Simulation summary

| Crystal | Symmetry | Case | Theory | Remark | Result |
|---|---|---|---|---|---|
| Cm(OH)₂Br | P2₁/m | - | DFT (r2SCAN) | - | ΔEf -2.1 eV per atom |
| Cr₄Mn₂Ga₃N₃ | C2/c | - | DFT (r2SCAN) | - | largest local spin moment inside an integration sphere 3.39 μB; altermagnetic stabilisation energy, min E_other − min EAM -144 meV per magnetic atom |
| Ba₂PtZrO₆ | Fm3̄m | substitutional Cr impurity at the Zr site (CrZr) | hybrid DFT (HSE06) | - | (1+/0) charge transition level above the VBM 0.01 eV; (1+/0) charge transition level below the CBM 3.30 eV; (0/1-) charge transition level above the VBM 0.65 eV; (0/1-) charge transition level below the CBM 2.66 eV; (1-/2-) charge transition level above the VBM 2.79 eV; (1-/2-) charge transition level below the CBM 0.52 eV |
| Ba2Ac3As2S3 | I4/mmm | - | DFT (r2SCAN) | - | net magnetic moment μ 0.0 μ_B/atom |
| Nb₃Si₂ | P4/mbm | - | DFT (r2SCAN) | - | superconducting critical temperature Tc at μ* = 0.10 7.0 K; superconducting critical temperature Tc at μ* = 0.16 3.5 K |
| Ba₂Rh₂Zn | Immm | - | DFT (r2SCAN) | - | average Bader volume of Ba 26.6 Å³; average Bader volume of Rh 25.7 Å³; average Bader volume of Zn 18.7 Å³ |
| Nd₅Ga₂ | C2/c | - | DFT (r2SCAN) | - | cell volume per atom 31 A^3/atom |
| NaCuZrSe2S | Cmcm | - | r2SCAN shifted to the HSE06 gap | - | n (E ∥ a, λ = 589 nm) 3.39; b-axis refractive index at 589 nm 2.92; refractive index n in the crystallographic c direction at λ = 589 nm 3.82 |
| MnAc₂O₄ | I4/mmm | - | DFT (PBEsol) | - | C13 105.5 GPa; C33 230.0 GPa; C44 56.80 GPa; maximum atom-resolved spin moment 3.256 μB; VRH Poisson's ratio 0.298; polycrystalline longitudinal elastic wave velocity vl 4.807 km/s |
| Rb₂PbHgCl₆ | R3̄ | - | r2SCAN+rVV10 | - | hull distance 40 meV per atom; cohesive energy of the solid 2.94 eV per atom; mass density 4.27 g/cm^3; formation energy per atom including spin-orbit coupling -1.573 eV per atom |
| K₂BiF₅ | Pnma | - | DFT (r2SCAN) | - | position of the strongest infrared absorption band 170 cm-1; maximum IR mode intensity 399 km/mol; sum of IR intensities 1907 km/mol; highest longitudinal-optic (LO) polar mode frequency 442 cm-1 |
| amorphous B₂O₃-Li₂O-Al₂O₃ (35 mol% Li₂O and 8 mol% Al₂O₃, balance B₂O₃) | - | - | r2SCAN+rVV10 | a learned potential made the glass | average Born dynamical charge of aluminum 2.67 e; average Born dynamical charge of boron 2.15 e; average Born dynamical charge of lithium 1.06 e; average Born dynamical charge of oxygen -1.58 e |
| La₂Ir₃PtGe₄ | P4̄m2 | - | DFT (r2SCAN) | - | mean net atomic charge of La from Bader analysis 1.63 e; mean net atomic charge of Ir from Bader analysis -1.15 e; mean net atomic charge of Pt from Bader analysis -0.84 e; mean net atomic charge of Ge from Bader analysis 0.26 e |
| Zn2Sc2O5 | Pca21 | - | DFT (r2SCAN) | - | mass density 4.83 g/cm^3; energy above the lowest-energy combination of other phases 49 meV per atom; cohesive energy of the solid 5.62 eV per atom |
| rock-salt CsH | Fm3̄m | - | r2SCAN+rVV10 and r2SCAN | - | Fröhlich coupling constant α for electrons 1.83; polaron binding energy E_pol (electron) 169 meV; electron effective mass including polaronic renormalisation 0.66 m₀; αh 2.32; hole polaron binding energy 216 meV; m_pol (holes) 1.2 m₀ |
| Nb₄B₂SnAs | P6̄m2 | - | DFT (r2SCAN) | - | D(E) averaged from about 0.2 eV below to about 0.2 eV above EF 0.380 states/eV per atom |